At the PBEsol level, In2Ga2NSb3 [P4mm] (remark: doubtful: the cells may differ in a second way, such as a distortion that only some of them made, so their differences needn't come from the stated change) shows a cell volume (8 atoms) of 186.1 Å³.